Calculated properties

At the r2SCAN+rVV10 level, Bi4MoNi (P2_12_12) shows a unit cell volume (12 atoms) of 300.2 Å³.

According to DFT (PBEsol), KLaO6Ti2 (Amm2) has a unit cell volume of 235.8 Å³ and a number of formula units Z of 2.

At the r2SCAN+rVV10 level, Ba(OH)F·H2O (Pmc2_1) shows a cell volume V of 151.2 Å³ and a number of formula units Z of 2.

At the r2SCAN meta-GGA level, As5GaIn6N2 (R3m) shows a volume of the conventional unit cell (hexagonal axes, 42 atoms) of 995.4 Å³ and a volume per atom of 23.70 Å³.

At the DFT (PBEsol) level, LiInO2 (I41/amd) shows a cell volume of 174.5 Å³ and a number of formula units Z of 4.

At the DFT (PBEsol) level, lanthanum aluminum oxide (P-3m1) shows a conventional cell volume (10 atoms) of 124.7 Å³ and a volume per atom of 12.47 Å³.

According to r2SCAN+D3(BJ)-ATM+SOC, NbTa3 (Cmcm) has a unit-cell volume of 286.3 Å³, a number of formula units Z of 4 and a volume per atom of 17.90 Å³.

At the DFT (PBEsol) level, spinel cadmium aluminate shows a volume of the unit cell (Z = 8) of 591.3 Å³.

At the r2SCAN meta-GGA level, In6O12Te (R-3) shows a cell volume V (hexagonal axes) of 701.7 Å³ and a number of formula units Z of 3.

According to r2SCAN meta-GGA, D022 Ga3Nb has a unit-cell volume (Z = 2) of 125.3 Å³.

According to PET-OMat-S (machine-learned potential), Ag2Au3Sn (R32) has a unit cell volume (hexagonal axes, 18 atoms) of 338.7 Å³.

According to HSE06 hybrid DFT, pyrochlore lutetium hafnate (Fd-3m) has a unit-cell volume (Z = 8) of 1119 Å³ and a volume per atom of 12.72 Å³.

According to HSE12, AlCuRu (P-3m1) has a unit cell volume (Z = 2) of 76.89 Å³.

At the PET-OMat-S (machine-learned potential) level, MnFe4Pt2Ni3 (Pm) shows a unit cell volume (10 atoms) of 125.8 Å³.

According to MACE-MPA-0 (machine-learned potential), CdHg2Zn3Se6 (Cm) has a unit cell volume (24 atoms) of 649.4 Å³.

At the MACE-MPA-0 (machine-learned potential) level, CaGe2Pd2 (I4/mmm) shows a cell volume of 192.3 Å³, a number of atoms in the cell of 10 and a volume per atom of 19.23 Å³.

According to r2SCAN meta-GGA, GaScTe3 (Pnma) has a conventional cell volume (Z = 4) of 651.8 Å³.

At the r2SCAN+rVV10 level, CaSn3Te4 (R-3m) shows a unit cell volume (hexagonal axes) of 770.4 Å³, a number of atoms in the cell of 24 and a volume per atom of 32.10 Å³.

According to DFT-LDA, CoRu7 (Fm-3m) has a cell volume (32 atoms) of 407.8 Å³.

At the DFT (PBEsol) level, PbSi5Sn2 (Cmm2) shows a unit cell volume of 405.9 Å³, a number of formula units Z of 2 and a volume per atom of 25.37 Å³.

According to SOGGA, GeIn2O (I-42d) has a volume of the conventional unit cell of 341.3 Å³ and a number of formula units Z of 4.

At the DFT (PBEsol) level, HfSbZn2 (I-4m2) shows a unit cell volume of 142.5 Å³ and a number of formula units Z of 2.

At the PET-OMAD-S (machine-learned potential) level, magnesium phosphide (P-3m1) shows a unit cell volume (Z = 1) of 96.11 Å³.

At the r2SCAN meta-GGA level, Li2Mg4CoAu (R-3m) shows a volume of the conventional unit cell (hexagonal axes, Z = 3) of 396.2 Å³.

According to HSE06 hybrid DFT, Tl2HCl (P4/mmm) has a volume of the unit cell (4 atoms) of 118.6 Å³ and a volume per atom of 29.66 Å³.

According to vdW-DF2, trigonal lithium hexafluorozirconate has a unit cell volume of 104.3 Å³, a number of atoms in the cell of 9 and a volume per atom of 11.59 Å³.

At the N12 level, Co4NiPd (P2/m) shows a unit cell volume of 67.62 Å³ and a number of formula units Z of 1.

At the r2SCAN+D3(BJ)-ATM level, LaNbO6Zr (P312) shows a unit-cell volume of 128.8 Å³ and a number of formula units Z of 1.

According to DFT (PBE), GaH2LiNa (I4mm) has a unit cell volume of 130.3 Å³, a number of atoms in the cell of 10 and a volume per atom of 13.03 Å³.

According to r2SCAN meta-GGA, BeNbPt (Pnma) has a cell volume of 163.1 Å³ and a number of atoms in the cell of 12.

According to MACE-MPA-0 (machine-learned potential), CoFe2NiPt2 (P4mm) has a unit-cell volume of 79.14 Å³ and a number of formula units Z of 1.

At the PET-OMAD-S (machine-learned potential) level, tungsten semicarbide (R-3m) shows a unit-cell volume (hexagonal axes, 9 atoms) of 109.6 Å³.